First-principles data

Calculations on Zn3N2 [P63/mmc] with PBEsol+D3(BJ) yield a unit-cell volume (10 atoms) of 112.5 Å³. Calculations on SrIn3Sn [I4mm] with PBEsol yield a unit-cell volume of 295.1 Å³ and a number of formula units Z of 2. With r²SCAN, we obtain for Sr2PdAl2 [C2/c] a unit-cell volume (Z = 4) of 542.6 Å³. Calculations on MgCdZnSe3 [Cm] with r²SCAN yield a unit-cell volume (12 atoms) of 310.0 Å³.